monoclinic Ca2YSe3 [#12] / PET-OMAD-S (machine-learned potential) / unit-cell volume 290.5 Å³ / number of atoms in the cell 12
orthorhombic Ba2ZrSTe2Se [#71] / r2SCAN / unit-cell volume (14 atoms) 463.7 Å³